DFT results

* Ti3TaIr2 (P4/mmm, tetragonal): r²SCAN ε_2^inter(3 eV) 18, ε_2^inter(5 eV) 13
* La3Au4Ga2 (C2/m, monoclinic): r²SCAN ε_2^inter(3 eV) 7.3, ε_2^inter(5 eV) 8.4
* CuAsTe (C2/m, monoclinic): r²SCAN ε_2^inter(0.5 eV) 23, ε_2^inter(0.75 eV) 13, ε_2^inter(1 eV) 16, ε_2^inter(1.25 eV) 16, ε_2^inter(1.5 eV) 16, ε_2^inter(2 eV) 14
* AgCu2TiS4 (I-42m, tetragonal): r²SCAN ε_2^inter(3 eV) 13, ε_2^inter(5 eV) 2.9